Calculated properties

SrAu3Ga3 (Pmmn) by DFT (r2SCAN) → C44 18.1 GPa, C55 20.0 GPa, C66 42.4 GPa
Ba3Cu4Si4 (C2/m) by DFT (r2SCAN) → C11 110 GPa, C12 38.6 GPa, C13 33.5 GPa, C22 119 GPa, C23 40.2 GPa, C33 32.6 GPa
SrCuAsF (P4/nmm) by DFT (r2SCAN) → C11 132 GPa, C12 33.4 GPa, C13 51.7 GPa, C33 80.1 GPa, C44 42.2 GPa, C66 29.1 GPa
chalcopyrite silver aluminum sulfide by DFT (r2SCAN) → C11 92.0 GPa, C12 60.8 GPa, C13 61.2 GPa, C33 82.7 GPa, C44 24.5 GPa, C66 32.1 GPa
thallium(I) trithiocarbonate (C2/c) by r2SCAN+rVV10 → C46 1.7 GPa
KZrSnF7 (Pmna) by DFT (r2SCAN) (remark: elastically unstable) → C44 24.5 GPa, C55 9.7 GPa, C66 -1.1 GPa
yttrium borate (Cmcm) by DFT (r2SCAN) → C44 126 GPa, C55 122 GPa, C66 82.3 GPa
NiTiS2 (Pnma) by DFT (r2SCAN) → C11 173 GPa, C12 65.4 GPa, C13 58.3 GPa, C22 195 GPa, C23 78.3 GPa, C33 211 GPa
BiAsTe3 (P2_1/m) by r2SCAN+rVV10 → C46 6.1 GPa
In2SnTe2 (C2/m) by r2SCAN+rVV10 (remark: elastically unstable) → C11 55.4 GPa, C12 10.6 GPa, C13 17.6 GPa, C22 48.9 GPa, C23 29.0 GPa, C33 44.3 GPa
ThWO4(TeO3) (P2_1/c) by DFT (r2SCAN) → C46 -0.2 GPa
ZnPd3O6 (Cmmm) by DFT (r2SCAN) → C44 9.9 GPa, C55 65.5 GPa, C66 105 GPa
Zr4RhPd (Cmmm) by DFT (r2SCAN) → C44 58.9 GPa, C55 51.4 GPa, C66 60.8 GPa
Fe3Sb(PO4)6 (R3) by r2SCAN+U → C11 79.2 GPa, C12 11.1 GPa, C13 29.5 GPa, C33 73.5 GPa, C44 39.0 GPa, C14 -3.5 GPa
iron disilicide (C2/m) by DFT (r2SCAN) → C44 160 GPa, C66 115 GPa, C35 -8.2 GPa
V3Ru4Zn (Pmmm) by DFT (r2SCAN) → C44 101 GPa, C55 124 GPa, C66 116 GPa